formula; symmetry; functional; result
Sr5Zn2Ga5; C2/m; r²SCAN; "electron occupation of the 3d subshell per zinc atom 10; Zn 3d-band center vs. EF (occupied states) -7.27 eV; electron occupation of the 4s subshell per gallium atom 1.6; Ga 4s-band center vs. EF (occupied states) -5.78 eV; electron occupation of the 4p subshell per gallium atom 2.9; Ga 4p-band center vs. EF (occupied states) -1.31 eV"
monoclinic Cs2 Ge1 Se4; C2/m; r2SCAN+rVV10 shifted to the HSE06 gap; "long-wavelength refractive index 2.18; electronic dielectric constant 4.76; refractive index at a wavelength of 589 nm 2.34; long-wavelength refractive-index anisotropy 0.279; birefringence Δn at 589 nm 0.331; direct absorption edge (α = 1 μm⁻¹) 2.71 eV"